DFT results

* Ca2Mg6Zn3 (space group P-62m): DFT (r2SCAN) interband ε2 (3 eV) 6.2, interband ε2 (5 eV) 2.3
* BaSr₂CaAg (space group No. 123): DFT (r2SCAN) interband ε2 (0.5 eV) 41, interband ε2 (0.75 eV) 35, interband ε2 (1 eV) 26, interband ε2 (1.25 eV) 17, interband ε2 (1.5 eV) 11, interband ε2 (2 eV) 6.6
* Sc3Ru3GeAs2 (space group P-62m): DFT (r2SCAN) interband ε2 (3 eV) 20, interband ε2 (5 eV) 7.4
* HgSn₃SbAs (space group No. 11): r2SCAN+rVV10 interband ε2 (0.5 eV) 173, interband ε2 (0.75 eV) 104, interband ε2 (1 eV) 84, interband ε2 (1.25 eV) 47, interband ε2 (1.5 eV) 33, interband ε2 (2 eV) 23
* RuCuAl (space group No. 65): DFT (r2SCAN) interband ε2 (3 eV) 12, interband ε2 (5 eV) 5.8
* Mn₂NbGa (space group No. 225): DFT (r2SCAN) interband ε2 (3 eV) 16, interband ε2 (5 eV) 11
* CaPdPb (space group No. 62): DFT (r2SCAN) interband ε2 (3 eV) 8.9, interband ε2 (5 eV) 6.0
* TiTaPdAu (space group No. 99): DFT (r2SCAN) interband ε2 (3 eV) 16, interband ε2 (5 eV) 9.6
* RhZn₁₅ (space group No. 187): DFT (r2SCAN) interband ε2 (3 eV) 21, interband ε2 (5 eV) 3.8
* rock salt InAs: DFT (r2SCAN) interband ε2 (3 eV) 27, interband ε2 (5 eV) 4.3
* Nb3P (space group I-4): DFT (r2SCAN) interband ε2 (3 eV) 20, interband ε2 (5 eV) 12
* BaCaAg2Au2 (space group P-3m1): DFT (r2SCAN) interband ε2 (0.5 eV) 49, interband ε2 (0.75 eV) 31, interband ε2 (1 eV) 15, interband ε2 (1.25 eV) 13, interband ε2 (1.5 eV) 20, interband ε2 (2 eV) 14